Formula  Space group  Method  Energy above the convex hull [meV per atom]  Atomization energy per atom [eV atom⁻¹]  DOS at the Fermi level [per eV per atom]  Sommerfeld parameter γ from the bare DOS at EF [mJ/(mol K²)]  Theoretical density [g cm⁻³]  Formation energy with SOC [eV atom⁻¹]
HfCa2K3O6  C2/m  DFT-r2SCAN  46  5.09  0.71  20.0  4.23  -2.584
PtCo5La12  C2/m  r2SCAN+rVV10  125  4.61  0.93  39.6  6.51  -0.059